Calculated properties

[r2SCAN shifted to the HSE06 gap] TlHgVO5 (space group C2/c): calculated onset–gap separation (E_onset − E_gap) = 0.50 eV, direct optical absorption onset E_onset at 10 μm⁻¹ = 4.10 eV, absorption coefficient at 589 nm from direct transitions = 0.00 per μm, ideal PCE at 0.5 μm absorber thickness (direct transitions only) = 4.6 %
[r2SCAN+rVV10 with HSE06 band edges] monoclinic Li2In2SiSe6 (space group Cc, monoclinic), Si antisite on the In site (SiIn), site 4a: 0.02 0.4 0.31 (remark: further charges may be stable): unpaired electron number in the q = +1 state = 0.00, unpaired electron number in the q = 0 state = 1
[r2SCAN] CsRb(BF4)2 (space group R-3m): occupation n_5p per Cs atom = 6.0, occupied Cs 5p band center relative to the valence band maximum = -3.45 eV, occupation n_4p per Rb atom = 6.0, occupied Rb 4p band center relative to the valence band maximum = -5.89 eV, occupation n_2p per B atom = 0.8, occupied B 2p band center relative to the valence band maximum = -3.88 eV
[r2SCAN] Ca3Ni2Sn3 (space group C2/m): Ni-site V_zz = 4.12 ×10²¹ V/m², electric field gradient asymmetry η at the nickel nucleus = 0.78, modulus of the nickel nuclear quadrupole coupling e²Qq/h = 16.1 MHz, position of the highest-frequency peak in the nickel NQR spectrum = 8.83 MHz
[the RPA on the rivals' mixture (on r2SCAN's orbitals)] monoclinic SiTeO5 (space group C2/c, monoclinic): RPA energy with respect to decomposition products = 24 meV atom⁻¹
[r2SCAN] rhombohedral Mg-Hf-Ir compound Mg2Hf2Ir3 (space group R-3m, rhombohedral): unscreened free-carrier plasma energy ħω_p = 4.14 eV, minimum unscreened plasma energy over polarizations = 3.27 eV, energy of the lowest plasmon mode = 14.43 eV, localized surface plasmon resonance quality factor −ε_1/ε_2 at 633 nm = 0.12, solar absorptance of an opaque sample = 44 %, fraction of daylight transmitted by a 10-nm-thick film = 32 %
[r2SCAN with HSE06 band edges] monoclinic Cu2Al2Se3S (space group C2, monoclinic), F at the S position (FS) (remark: further charges may be stable): charge-state transition level (+/-) referenced to the VBM = 1.86 eV, charge-state transition level (+/-) under the CBM = 0.60 eV
[r2SCAN+SOC] marcasite-type ruthenium ditelluride, holes (remark: The undoped crystal's own electrons and holes change the coefficient by 10 μV/K or more up to 10¹⁸ per cm³ at 600 K and up to 10¹⁹ at 900 K, and the second set's often at heavier doping and lower temperature too. Those values hang on the gap, and on giving electrons and holes the same relaxation time. r2SCAN usually makes a gap too narrow. HSE06 gives these bands a gap of 0.97 eV): Seebeck coefficient α for a doping density of 1e+18/cm³ at 600 K = 342 uV/K, Seebeck coefficient α for a doping density of 1e+19/cm³ at 600 K = 338 uV/K, Seebeck coefficient α for a doping density of 1e+20/cm³ at 600 K = 165 uV/K, Seebeck coefficient α for a doping density of 1e+21/cm³ at 600 K = 78 uV/K
[r2SCAN] tetragonal BaZnAsF (space group P4/nmm, tetragonal), (101) surface, Ba termination above ZnF: average surface stress (f_xx + f_yy)/2 (positive in tension) = 0.2 N/m
[Stillinger-Weber (force field)] tetragonal ordered CdS0.5Te0.5 (space group I-42d, tetragonal): lowest q = 0 optical phonon frequency ν_opt (minus sign if imaginary) = 82.40 cm⁻¹
[LDA] Ir2Rh (space group P-3m1), (0001) surface, 13.2 Å film: calculated band gap = 0.0 eV
[r2SCAN+SOC] triclinic SrRh2(P2O7)2 (space group P-1, triclinic), electrons: peak relaxation-time-normalized power factor at 300 K = 15 ×10¹⁰ W/(m K² s), peak relaxation-time-normalized power factor at 600 K = 29 ×10¹⁰ W/(m K² s), peak relaxation-time-normalized power factor at 900 K = 32 ×10¹⁰ W/(m K² s)
[HSE06] Ti5S8 (space group C2/m): calculated direct band gap = 0.38 eV
[HSE06] Ta5Mn4Ni (space group P4/mmm), +3% biaxial strain in the (001) plane, other dimensions held: near-Fermi-level density of states (DOS, window half-width ≈ 0.2 eV) = 0.376 states/eV per atom, energy relative to the unstrained structure = 43.26 meV atom⁻¹, direction-averaged in-plane stress σ_ip (positive for tension) = 15.31 GPa
[r2SCAN] tetragonal ordered AlP0.8Sb0.2 (space group I-4, tetragonal), Sn at the P position (SnP), on 1 of 16 sublattice sites: calculated max. energy gap near E_F = 0.758 eV, calculated energy of the lowest unoccupied state relative to the highest occupied state = 0.350 eV
[r2SCAN+rVV10] hexagonal La-Hf-Bi compound La3HfBi5 (space group P63/mcm, hexagonal), (0001) surface, HfBi2 termination above La3Bi3: workfunction = 3.8 eV
[r2SCAN] Y3Mg3CuAg2 (space group P-62m): plasma frequency = 3.83 eV, RMS Fermi velocity = 4.04 ×10⁵ m/s, ρλ = 14.9 ×10⁻¹⁶ Ω m², minimum plasma energy ħω_p = 3.24 eV, maximum Drude plasma frequency = 4.81 eV, ρ_0λ along the best axis = 8.82 ×10⁻¹⁶ Ω m²
[r2SCAN] TlAl(CO3)2 (space group R-3): average volume per atom = 12 Å³ per atom
[r2SCAN with HSE06 band edges] defect zinc blende Si3P4, C at the P position (CP): emission bandwidth at 300 K for hole capture by a center of charge -1 = 0.25 eV
[r2SCAN] tetragonal Ca-Pd-In compound Ca5PdIn4 (space group P4/mmm, tetragonal): mean Ca Bader volume = 15.1 Å^3, mean Pd Bader volume = 33.8 Å^3, mean In Bader volume = 39.6 Å^3
[r2SCAN] cubic cobalt nickel silicide (Co2NiSi) (space group Fm-3m, cubic): formation energy per atom = -0.2 eV/atom
[HSE12s] orthorhombic chromium monoboride: calculated band gap = 0.0 eV [observed: band gap = 0 eV (orthorhombic, Bf type, metallic, no gap)]
[r2SCAN with HSE06 band edges] double perovskite La2MgPtO6, missing Pt atom (VPt), optimal growth conditions for forming the defect (remark: further charges may be stable): formation energy at the VBM for charge state 0 = 6.16 eV, formation energy at the VBM for charge state -2 = 7.79 eV, formation energy at the VBM for charge state -3 = 8.18 eV, formation energy at the VBM for charge state -4 = 9.27 eV
[r2SCAN] monoclinic Ni-Rh compound Ni7Rh3 (space group C2/m, monoclinic): elastic stiffness C44 = 141 GPa, elastic stiffness C55 = 75.8 GPa, elastic stiffness C66 = 138 GPa, elastic stiffness C15 = 28.9 GPa, elastic stiffness C25 = 4.4 GPa, elastic stiffness C35 = -28.5 GPa
[r2SCAN] cubic Sc-Fe-Rh compound Sc2FeRh (space group Fm-3m, cubic): ρ = 6.39 g/cm^3, crystal binding energy relative to isolated atoms = 4.96 eV/atom
[r2SCAN+rVV10 with HSE06 band edges] tetragonal Sr4As2O (space group I4/mmm, tetragonal), interstitial H (H_{i}): charge-state transition level (+/-) referenced to the VBM = 0.87 eV, charge-state transition level (+/-) under the CBM = 0.96 eV
[r2SCAN] cubic Cr-Co compound CrCo3 (space group Pm-3m, cubic): ρ = 9.314 g/cm^3, ⟨d_NN⟩ = 2.434 angstrom, lattice parameter a = 3.442 angstrom, ⟨d⟩ from the Co site to its 12 NNs = 2.434 angstrom
[r2SCAN] orthorhombic rubidium tin oxide (Rb2SnO2) (space group P212121, orthorhombic): r2SCAN gap without SOC = 2.54 eV
[r2SCAN] orthorhombic Pd-Cu-Al compound Pd5Cu2Al (space group Pbam, orthorhombic): PDOS(E_F) of palladium 4d orbitals per eV per atom of Pd = 0.19, PDOS(E_F) of copper 3d orbitals per eV per atom of Cu = 0.13, PDOS(E_F) of aluminum 3p orbitals per eV per atom of Al = 0.23
[r2SCAN+rVV10] rhombohedral Sb2AsP (space group R3m, rhombohedral): bulk modulus K = 44 GPa
[r2SCAN] BaSrCaSeO6 (space group F-43m): calculated direct band gap = 3.28 eV
[GW (G₀W₀@r2SCAN)] rock salt potassium hydride: calculated direct band gap = 6.30 eV, quasi-particle pole strength at the valence band top = 0.77, CBM quasiparticle weight Z = 0.84